Calculated properties

formula; symmetry; system; theory; result
Mn2CoGaN; C2/m; -; r2SCAN meta-GGA; "elastic constant C11 232 GPa; elastic constant C12 92.3 GPa; elastic constant C13 73.2 GPa; elastic constant C22 237 GPa; elastic constant C23 83.2 GPa; elastic constant C33 260 GPa"
I41md NbP(001) on P-6m2 MoP(10-10); -; -; r²SCAN+rVV10; shortest interatomic distance across the interface 2.50 Å
beta-Zn2P2O7; C2/m; Mg on Zn's site, in the growth that favours it most; r²SCAN with HSE06 band edges; defect formation energy ΔHD,q (q = 0, EF = EV) 0.01 eV
Sr2GeO4; I4/mmm; -; r²SCAN+D3(BJ)-ATM; "softest optical mode frequency at q = 0 (negative if unstable) 133.3 cm-1; orientationally averaged electronic relative permittivity εr,∞ 3.739; isotropically averaged refractive index n(λ → ∞) 1.934; Δn (ne − no) -0.002"
Pd2AgAl8; C2/m; -; r2SCAN meta-GGA; "modulus of rigidity 56.6 GPa; modulus of elasticity 145 GPa; Poisson's ratio σ 0.28; crystallographic density Dx 5.06 g/cm³; bulk modulus under hydrostatic loading 111 GPa; universal elastic anisotropy (AU) 0.23"
SrCuF4; I4/mcm; -; r2SCAN meta-GGA; "site magnetic moment (max.) 0.76 μ_B; magnetisation μ0M 0.00 T; energy change from FM to the most stable non-FM ordering -1 meV per magnetic atom"
changoite (Na2Zn(SO4)2·4H2O); -; -; r2SCAN meta-GGA; formation enthalpy -1.45 eV atom⁻¹
ordered In0.4Ga0.4Al0.2As; I-4m2; -; HSE06 hybrid DFT; softest optical mode frequency at q = 0 (negative if unstable) 50.57 cm-1
AgGeNO; Pmc21; -; r2SCAN meta-GGA; theoretical electronic band gap 1.08 eV
Ca3Pt2Zn2As4; P-3m1; -; r2SCAN meta-GGA; density of states at the Fermi level with spin-orbit coupling 0.31 per eV per atom
ZrS2Br2; -; nanosheet; r2SCAN meta-GGA; EA 4.56 eV
Rh3Co13; Cmm2; -; SevenNet-0 (machine-learned potential); K0 212 GPa